First-principles data

Cd5HgTe6 (P31m, #157) by r²SCAN0 -> unit cell volume (12 atoms) 417.6 Å³
Nb2HfC (P63/mmc, #194) by PET-MAD-S 1.6 (machine-learned potential) -> unit cell volume 129.2 Å³, number of atoms in the cell 8, volume per atom 16.15 Å³